First-principles data

Task: estimate the PBEsol result for NbCr2InB4 [Pmmm].
Answer: volume 10.1 Å³ per atom

Q: What does r2SCAN+rVV10 give for monoclinic LiRhI₄ [#12]?
A: The mean electron effective mass is 1.10 electron masses.

Q: What does vdW-DF-C09 give for Ta replacing vanadium (Ta_V) (site 1 of 2) in rhombohedral HfV₂MoO₆ [#146] (sublattice concentration 1/8) (remark: doubtful)?
A: The net spin moment of the cell is 8 μB and the largest spin moment on one atom is 2.058 μB.

Task: estimate the r2SCAN+rVV10 result for the orthorhombic SnSb₂ (310) surface [#65].
Answer: surface energy 0.47 J/m²

Task: estimate the r2SCAN+U result for orthorhombic Sr₃LaMn₄O₁₂ [#25].
Answer: electrons per atom (filled shells, O 2p) 5.1 and band centre from the Fermi level (filled shells, O 2p) -3.17 eV

Task: estimate the r²SCAN result for tetragonal ordered Ba₀.₂Ca₀.₈Pd [#123].
Answer: shear modulus 21.7 GPa, Young's modulus 57.6 GPa, Poisson ratio 0.33, density 6.04 g/cm³, hydrostatic bulk modulus 55.8 GPa and universal anisotropy index 0.04

Task: estimate the r²SCAN result for tetragonal LaPdAuSi₂ [#119].
Answer: states at the Fermi level per eV per atom of its element (La 5d) 0.48, states at the Fermi level per eV per atom of its element (La 4f) 0.084, states at the Fermi level per eV per atom of its element (Pd 4d) 0.24, states at the Fermi level per eV per atom of its element (Au 5d) 0.10 and states at the Fermi level per eV per atom of its element (Si 3p) 0.30

Q: What does r²SCAN give for monoclinic La₃Al₂Sn₄ [#12]?
A: The states at the Fermi level is 0.52 per eV per atom.

Task: estimate the HSE06 result for triclinic MoAs₁₄O₂₄ [#1].
Answer: volume 19.5 Å³ per atom

Task: estimate the r²SCAN result for orthorhombic RbCaCuF₆ [#74].
Answer: largest spin moment within a sphere 1.17 μB, mean spin splitting in the top 1 eV of filled states 0.017 eV, mean spin splitting in the bottom 1 eV of empty states 0.009 eV and best other order less best altermagnet 4.9 meV per magnetic atom

Task: estimate the PBEsol result for orthorhombic Ba₂SrTi₃O₉ [#38] ((010) plane strained biaxially by -4.5%, remaining dimensions unchanged).
Answer: computed band gap 1.80 eV

Task: estimate the r2SCAN+rVV10 result for Ni2PdTe3 [P21/m].
Answer: absorption of a small sphere in water (400 to 700 nm) 26 μm²/μm³ and absorption of a small sphere in water (700 to 1350 nm) 6.0 μm²/μm³